| compound | space group | system | theory | remark | result | observed |
|---|---|---|---|---|---|---|
| Be3O8P2 | No. 146 | (10-11) facet | r²SCAN | may be polar | E_surf 1.20 J/m2 | - |
| AuClTe2 | No. 63 | free holes | r²SCAN + spin-orbit coupling | The undoped crystal's own electrons and holes change the coefficient by 10 μV/K or more up to 10²⁰ per cm³ at 300 K, up to 10²⁰ at 600 K and up to 10²⁰ at 900 K, and the second set's often at heavier doping and lower temperature too. Those values, of which some even have their sign reversed, hang on the overlap, and on giving electrons and holes the same relaxation time. r2SCAN can close a real gap. HSE06 gives these bands no gap | thermopower at 900 K for a doping level of 1e+18 cm⁻³ -9 μV/K; thermopower at 900 K for a doping level of 1e+20 cm⁻³ 10 μV/K; thermopower at 900 K for a doping level of 1e+21 cm⁻³ 44 μV/K | - |
| AgAsBa | No. 194 | n-type conduction | r²SCAN + spin-orbit coupling | The undoped crystal's own electrons and holes change the coefficient by 10 μV/K or more up to 10¹⁸ per cm³ at 600 K and up to 10¹⁹ at 900 K, and the second set's often at heavier doping and lower temperature too. Those values, of which some even have their sign reversed, hang on the gap, and on giving electrons and holes the same relaxation time. r2SCAN usually makes a gap too narrow. HSE06 gives these bands a gap of 0.65 eV | maximum power factor per unit relaxation time (PF/τ) for Seebeck magnitudes ≥ 100 μV/K at 300 K 18 ×10¹⁰ W/(m K² s) | - |
| AlFe3Mn4 | No. 71 | (114) facet | r²SCAN | - | E_surf 1.99 J/m2 | - |
| Br5RbTl4 | No. 71 | - | r²SCAN+rVV10 | - | energy above hull (E_hull) 29 meV/atom; cohesive energy of the solid 2.90 eV/atom; calculated density 5.89 g/cm^3; formation energy E_f calculated with spin–orbit coupling (SOC) -1.064 eV/atom | - |
| AgAl2CuSe4 | No. 121 | (100) facet, 8.4 Å slab | r²SCAN | - | E_vac − E_VBM 5.69 eV | - |
| Pd8Au | I4/mmm | - | r²SCAN | - | bulk modulus 180 GPa | - |
| Cd2P2Ra | No. 164 | - | r²SCAN+rVV10 | - | energy above hull (E_hull) 0.0 meV/atom; cohesive energy of the solid 2.97 eV/atom; calculated density 6.45 g/cm^3; formation energy E_f calculated with spin–orbit coupling (SOC) -0.681 eV/atom | - |
| Ru2Si2Th | No. 139 | - | r²SCAN | - | free-carrier plasma frequency 4.50 eV; Fermi velocity vF (rms) 5.50 ×10⁵ m/s; interconnect figure of merit ρλ 14.3 ×10⁻¹⁶ Ω m²; smallest principal plasma frequency 3.59 eV; highest plasma frequency ωp in any direction 5.92 eV; ρ × λ (best axis) 8.97 ×10⁻¹⁶ Ω m² | - |
| PdSb3V3 | No. 40 | - | r²SCAN+rVV10 | - | calculated density 7.61 g/cm^3; signed distance to the hull of all other phases (positive above) 77 meV/atom; cohesive energy of the solid 4.20 eV/atom; DOS at the Fermi level 0.55 per eV per atom | - |
| IrTeY2 | No. 160 | - | r²SCAN+rVV10 | - | daylight transmission at 10 nm thickness 38 %; width of the energy range where the principal components of Re ε differ in sign 0.00 eV; average interband ε₂ between 800 and 2500 nm 7.5 | - |
| O6PdSe2Sr | No. 15 | calculated at 600 K | r²SCAN | - | frequency ω at which the normalized cumulative κL reaches 50% 46 cm^-1; frequency ω at which the normalized cumulative κL reaches 90% 244 cm^-1 | - |
| AgC2K | No. 123 | (110) plane strained biaxially by -1.5% | PBEsol | - | theoretical E_gap 2.16 eV | - |
| AsCd2P3Si2 | No. 5 | O atom occupying an As lattice site (O_As), in the growth limit that most favours this defect | r²SCAN with HSE06 band edges | further charges may be stable | formation energy in the +1 charge state with the Fermi level at the valence band maximum 1.18 eV; formation energy in the 0 charge state with the Fermi level at the valence band maximum 2.78 eV; formation energy in the -1 charge state with the Fermi level at the valence band maximum 4.29 eV | - |
| F6GaMg | No. 225 | - | r²SCAN | - | magnetization 0.10 T; spin polarization of the density of states at the Fermi level -100 % | - |
| CoNi2Ga | P4/mmm | -3% uniaxial strain along [001] | PBEsol+SOC | - | magnetization M 0.48 Bohr magnetons per atom | - |
| wurtzite CSi | - | [1-100], [11-20] shear strain component = +1.5% | Tersoff (force field) | - | energy difference ΔE with respect to the unstrained lattice 1.330 meV/atom; shear component of the stress tensor 2.750 GPa | - |
| tetragonal AuI (001)/orthorhombic SiB3 (100) heterostructure | - | - | r²SCAN+rVV10 with HSE06 band edges | - | band offset VBM(film) − VBM(substrate) 1.59 eV; band offset CBM(film) − CBM(substrate) 1.50 eV | - |
| Ba2I6Mn | No. 14 | - | r²SCAN+U+rVV10 | - | AFM ordering temperature (TN) 2.2 K; mean-field critical temperature 3.1 K; Curie–Weiss θ -4.6 K; magnon band width 0.40 meV; highest magnon speed 0.33 km s⁻¹; minimum spin-wave velocity 0.15 km s⁻¹ | - |
| LuRu3B2 | P6/mmm | - | r²SCAN | - | Lu-5d N(EF) per eV per Lu atom 0.13; Lu-4f N(EF) per eV per Lu atom 0.007; Ru-4d N(EF) per eV per Ru atom 1.01; B-2p N(EF) per eV per B atom 0.12 | - |
| In2Nb3F9 | C2/m | - | r²SCAN | - | electron density-of-states effective mass 8.2 mₑ; NC (300 K) 5.9e+20 cm⁻³; energy separation to the next conduction band 0.01 eV; density of states effective mass of holes 19 mₑ; effective valence band density of states (300 K) 2e+21 cm⁻³; VB1–VB2 splitting 1.00 eV | - |
| orthorhombic CdO3Sn | - | - | r²SCAN | - | bulk modulus 186 GPa | CdO3Sn (phase not stated): bulk modulus = 185 GPa |
| Ir3NiSc2 | No. 166 | - | r²SCAN | - | density of states at the Fermi level 0.74 per eV per atom | - |
| Th6AsSe2S3 | C2/m | - | r²SCAN | - | interband contribution to ε2 at 0.5 eV 54; interband contribution to ε2 at 0.75 eV 51; interband contribution to ε2 at 1 eV 38; interband contribution to ε2 at 1.25 eV 22; interband contribution to ε2 at 1.5 eV 11; interband contribution to ε2 at 2 eV 5.1 | - |
| farringtonite-type Co3O8P2 | - | neutral missing Co atom (v_Co), Wyckoff position 4e at (0.02, 0.14, 0.61), Co-rich limit | r²SCAN+U | - | change in total magnetic moment 1 μ_B | - |
| Br7K3Ti | No. 8 | - | r²SCAN+rVV10 | - | electron effective mass along [010] 6.4 mₑ; me* along [10−1] 7.7 mₑ; effective electron mass at 13° to the [101] direction 8.8 mₑ | - |
| YCl2 | P63/mmc | - | PBEsol | - | bulk modulus 13 GPa | - |
| Hf2OZr2 | No. 123 | - | PBEsol | - | calculated density 10.30 g/cm^3; signed distance to the hull of all other phases (positive above) 30 meV/atom; DOS at the Fermi level 0.70 per eV per atom | - |
| paraelectric LiNbO3 | - | n-type conduction | r²SCAN + spin-orbit coupling | - | peak thermoelectric power factor per relaxation time at 300 K 34 ×10¹⁰ W/(m K² s); peak thermoelectric power factor per relaxation time at 600 K 77 ×10¹⁰ W/(m K² s); peak thermoelectric power factor per relaxation time at 900 K 120 ×10¹⁰ W/(m K² s) | - |
| Sr2Y4Sb3N2 | I4/mmm | - | r²SCAN+rVV10 | - | L* (CIELAB colour) 61; a* value 2; b* value -5; CIE 1976 a,b chroma 5 | - |
| cubic Au (110) on cubic Mg3P2 (110) | - | - | r²SCAN+rVV10 | - | shortest interfacial contact distance 2.36 Å; interface dipole 0.875 eV | - |
| CInTi2 MAX phase | - | - | r²SCAN | - | occupation n_2p per C atom 3.4; occupied C 2p band center relative to the Fermi level -3.49 eV | - |